Simulation summary

The (010) surface of monoclinic ZrO2 (P21/c) (7.9 Å film) was studied in DFT (PBE), where its surface electron affinity equals 1.67 eV. When ZrO2 (phase not stated) is measured, the surface electron affinity is 2.07 eV.

Within DFT (PBEsol), a (001) slab of ordered Zr0.5Ti0.5O2 (I41/a) (t_film = 7.8 Å) is found to have a surface electron affinity of 4.30 eV.

Within DFT (PBEsol), a (100) slab of lanthanum copper oxysulfide (P4/nmm) (t_film = 5.9 Å) is found to have a surface electron affinity of 2.76 eV.

Within DFT (PBE), a 2D sheet of ordered Zn0.5Mg0.5O is found to have an electron affinity of 3.48 eV.

A 2D sheet of ordered W0.5Mo0.5O3 was studied in DFT (PBE) (remark: doubtful), where its electron affinity equals 6.88 eV.

A 2D sheet of aluminium bromide (C2/m) (layer number N = 1) was studied in PBEsol+D3(BJ), where its surface electron affinity equals 2.67 eV.

A sheet of ZnSnI4 was studied in DFT (PBE), where its electron affinity equals 4.04 eV.

A (11-20) slab of Sn2CGe (R3m) (t_film = 7.7 Å) was studied in DFT-LDA, where its surface electron affinity equals 4.32 eV.

Within DFT (PBE), the (001) surface of GeSiO4 (P21/c) (7.0 Å film) is found to have a surface electron affinity of 4.27 eV.

A 2D sheet of tungsten disulphide was studied in r²SCAN+rVV10, where its electron affinity equals 3.98 eV.

Within DFT-LDA, a 2D sheet of ordered Hf0.75Zr0.25S2 (P2/m) (2-layer slab) is found to have a surface electron affinity of 5.56 eV.

Within DFT (PBE), a (11-20) slab of AgScS2 (R3m) (t_film = 7.5 Å) is found to have a surface electron affinity of 3.99 eV.

A (110) slab of stannic oxide (I-42d) (t_film = 10.3 Å) was studied in DFT (PBE), where its surface electron affinity equals 6.07 eV. Measurements on SnO2 (P42/mnm) find a surface electron affinity of 4.8 eV.

Within RPBE, a (110) surface slab of indium(III) phosphide (~8 Å thick) is found to have an electron affinity of 3.77 eV.

A 2D sheet of β-gallium(II) selenide (P63/mmc) (4-layer slab) was studied in DFT-LDA, where its surface electron affinity equals 4.19 eV. Experimentally, GaSe (phase not stated) has a surface electron affinity of 3.35 eV.

The (11-20) surface of KBiS2 (R-3m) (10.2 Å film) was studied in DFT-LDA, where its surface electron affinity equals 3.47 eV.

The (010) surface of LuScAlN3 (Imm2) (6.8 Å film) was studied in DFT-LDA, where its surface electron affinity equals 3.38 eV.

A (110) slab of zincblende aluminium phosphide (t_film = 7.7 Å) was studied in hybrid DFT (HSE06), where its surface electron affinity equals 4.18 eV.